DFT results

DFT-HSE06 run on La₂Y₂PtCu₃ in Pmm2 finished: volume per atom = 23.9 Å³/atom
DFT-r2SCAN run on Ti₂Pt in I4/mmm finished: bulk modulus K = 174 GPa
DFT-HSE06 run on WMoIr₂Ru₄ in Amm2, on the lattice of WMoIr2Co4 finished: calculated band-gap energy = 0.00 eV
DFT-HSE06 run on WPt₂Ge₃ in Pmc2₁, point defect V_Ge (q = 0) (next to 2 Ge, 5 Pt and 1 W), 24-atom cell, from the pure elements (remark: doubtful: it includes the strain energy of another functional's geometry) finished: formation energy E_f = 2.67 eV
r²SCAN+rVV10 run on hexagonal cadmium(II) sulfide finished: average linear coefficient of thermal expansion (CTE) at 200 K = 1.9 ppm/K, average linear coefficient of thermal expansion (CTE) at room temperature = 2.9 ppm/K, average linear coefficient of thermal expansion (CTE) at 400 K = 3.3 ppm/K, average linear coefficient of thermal expansion (CTE) at 500 K = 3.5 ppm/K, average linear coefficient of thermal expansion (CTE) at 700 K = 3.6 ppm/K, average linear coefficient of thermal expansion (CTE) at 1000 K = 3.7 ppm/K; vs measured: linear thermal expansion coefficient = 4 10⁻⁶/K (hexagonal, 300 K)
SOGGA run on La₂Au₃ZnGa₄ in P-4m2, point defect Al_Ga (site 1 of 3), 1 in 16 (remark: doubtful: it includes the strain energy of another functional's geometry) finished: energy of substitution = -0.15 eV
DFT-r2SCAN run on Y₂NiPtGa₄ in Amm2 finished: interband ε2 at 3 eV = 13, interband ε2 at 5 eV = 10
DFT-r2SCAN run on LaGaSnGe in Pmmm finished: bare intraband plasma frequency ħω_p = 6.34 eV, unscreened plasma energy (minimum over polarisation directions) = 5.57 eV, energy of the lowest plasmon mode = 14.07 eV, localized surface plasmon resonance quality factor −ε1/ε2 at 633 nm = 0.92, solar energy absorption of an opaque layer = 25 %, daylight transmittance of a 10 nm film = 20 %
DFT-r2SCAN run on Na₃IrO₄ in Cmmm finished: magnetic moment = 0.00 μ_B/atom
DFT-r2SCAN run on Nb₆FeSn₂ in P-62m finished: Sn 5p orbital occupancy per atom = 2.8, barycentre of the filled part of the Sn 5p band referenced to the Fermi energy = -3.25 eV
r²SCAN + spin-orbit coupling run on BeSnP₂ in I-42d, conduction electrons finished: maximum PF/τ at room temperature = 8.5 ×10¹⁰ W/(m K² s), maximum PF/τ at 600 K = 33 ×10¹⁰ W/(m K² s), maximum PF/τ at 900 K = 71 ×10¹⁰ W/(m K² s)
LMBJ run on Ca2ScO3Cl in P4/nmm finished: CBM effective mass = 0.99 m₀